Cd2Sb2O7 (Fd-3m) by r²SCAN shifted to the HSE06 gap => direct absorption at 589 nm 0.00 per μm, efficiency of an ideal solar cell 0.5 μm thick by direct absorption 3.0 %
wurtzite GaN, Ge_Ga-F_i associate by HSE06 hybrid DFT (remark: shallow levels aren't counted) => highest stable charge 2 e, lowest stable charge 0 e